Simulation summary

Calculations on CeBe₁₃ (Fm3̄c) with DFT (r2SCAN) yield an interband ε2 (3 eV) of 14 and an interband ε2 (5 eV) of 12.
Calculations on NiAuS₂ (P6₃/mmc) with DFT (r2SCAN) yield a sizes of spin moments (with spin-orbit coupling, Ni) of 0.79 μB.
Calculations on HfO₂(001) [P4₂/nmc] on top of AlInN₂(100) [Pmc2₁] [wurtzite (11-20)] with r2SCAN+rVV10 yield a work of separation of 2.48 J/m², a shortest distance across of 1.77 Å and an interface dipole of 0.318 eV.
Calculations on K2PdSe2 (Immm) with r2SCAN+rVV10 yield an elastic constant (C44) of 15.6 GPa, an elastic constant (C55) of 7.9 GPa and an elastic constant (C66) of 24.9 GPa.
With DFT (r2SCAN), we obtain for TlLu₂F₇ (Cmmm) a mean Bader basin volume (Tl) of 31.0 Å³, a mean Bader basin volume (Lu) of 11.4 Å³ and a mean Bader basin volume (F) of 15.5 Å³.
With DFT (r2SCAN), we obtain for Ca₂CdTe₃ (P3̄m1) a volume of 31.1 Å³ per atom.
Calculations on NaAlSe₂ (I4/mcm) with DFT (r2SCAN) yield an elastic constant (C11) of 36.0 GPa, an elastic constant (C12) of 33.5 GPa, an elastic constant (C13) of 11.1 GPa, an elastic constant (C33) of 117 GPa, an elastic constant (C44) of 16.1 GPa and an elastic constant (C66) of 18.2 GPa.
Calculations on GdAgTe2 (P-421m) (temperature: 300, grain: 20) with DFT (r2SCAN) yield a share of the heat-carrying phonons' scattering that is by four-phonon collisions at 300 K by the Boltzmann equation in r2SCAN of 12.5 % and a free path beyond which half of the heat is carried at 300 K by the Boltzmann equation in r2SCAN of 24.7 nm.
Calculations on LaNb₂O₆Cl (Pnma) with DFT (r2SCAN) (remark: has imaginary modes) yield a most imaginary phonon frequency of -42 cm-1, a highest phonon frequency of 933 cm-1 and a highest longitudinal phonon frequency at gamma of 933 cm-1.
With DFT (r2SCAN), we obtain for Cu₂GaSeS₂ (Cc) an electrons per atom (filled shells, Cu 3d) of 9.6, a band centre from the Fermi level (filled shells, Cu 3d) of -2.23 eV, an electrons per atom (filled shells, Ga 4s) of 1.0, a band centre from the Fermi level (filled shells, Ga 4s) of -8.09 eV, an electrons per atom (filled shells, Ga 4p) of 1.7 and an electrons per atom (filled shells, Se 4p) of 4.7.
Calculations on Ta₂InC (P6₃/mmc) with DFT (r2SCAN) yield a mean interband ε2 from 800 to 2500 nm of 26.
Calculations on SnPbAuI₇ (P1) with hybrid DFT (HSE06) yield a calculated smallest direct gap of 1.433 eV.